Simulation summary

monoclinic KV(SO$_{4}$)$_{2}$ (space group C2/m) / r²SCAN+U / K 3p PDOS per atom integrated over occupied states 6.0 / occupied K 3p band centre relative to the VBM -12.03 eV / V 3d PDOS per atom integrated over occupied states 3.0 / occupied V 3d band centre relative to the VBM -2.30 eV / S 3p PDOS per atom integrated over occupied states 1.2 / occupied S 3p band centre relative to the VBM -7.55 eV
orthorhombic LaScZn$_{3}$ (space group Cmcm) / r2SCAN / Zn 3d PDOS per atom integrated over occupied states 9.9 / Zn 3d-band center vs. E$_{F}$ (occupied states) -7.31 eV
cubic MgRh$_{7}$ (space group Fm$\bar{3}$m) / r2SCAN / Rh 4d PDOS per atom integrated over occupied states 8.2 / Rh 4d-band center vs. E$_{F}$ (occupied states) -2.82 eV
LaPd4In2Ga (space group R-3m) / r2SCAN / Ga 4p PDOS per atom integrated over occupied states 2.1 / Ga 4p-band center vs. E$_{F}$ (occupied states) -4.12 eV
trigonal Na$_{2}$Li$_{2}$OsO$_{6}$ (space group P$\bar{3}$1m) / r2SCAN / Os 5d PDOS per atom integrated over occupied states 4.6 / occupied Os 5d band centre relative to the VBM -5.43 eV / O 2p PDOS per atom integrated over occupied states 4.9 / occupied O 2p band centre relative to the VBM -1.93 eV
La2CoCu3Ge4 (space group P-4m2) / r2SCAN / La 5d PDOS per atom integrated over occupied states 2.3 / La 5d-band center vs. E$_{F}$ (occupied states) -2.69 eV / La 4f PDOS per atom integrated over occupied states 0.2 / La 4f-band center vs. E$_{F}$ (occupied states) -1.89 eV / Co 3d PDOS per atom integrated over occupied states 7.7 / Co 3d-band center vs. E$_{F}$ (occupied states) -2.46 eV
tetragonal HfIn$_{3}$ (space group I4/mmm) / r2SCAN / Hf 5d PDOS per atom integrated over occupied states 3.3 / Hf 5d-band center vs. E$_{F}$ (occupied states) -1.86 eV / In 5s PDOS per atom integrated over occupied states 1.0 / In 5s-band center vs. E$_{F}$ (occupied states) -5.68 eV / In 5p PDOS per atom integrated over occupied states 2.0 / In 5p-band center vs. E$_{F}$ (occupied states) -3.51 eV
Sr3YB24 (space group Pmmm) / r2SCAN / Y 4d PDOS per atom integrated over occupied states 1.5 / Y 4d-band center vs. E$_{F}$ (occupied states) -4.38 eV / B 2p PDOS per atom integrated over occupied states 2.5 / B 2p-band center vs. E$_{F}$ (occupied states) -5.22 eV